First-principles data

Compound; Space group; Method; Result
Mo5V; Cmmm, No. 65; r²SCAN; "interband contribution to ε_2 at 3 eV 23; interband contribution to ε_2 at 5 eV 17"
Sn2ZnSiO5; P1, No. 1; r²SCAN+rVV10; volume 15.0 Å³ per atom